Computed values

Q: What does PBEsol with spin–orbit coupling give for Mg2AgAu4Zn in P4/mmm, #123?
A: The Tc assuming an effective Coulomb repulsion μ* of 0.10 is 0.18 K and the Tc assuming an effective Coulomb repulsion μ* of 0.16 is 0.00 K.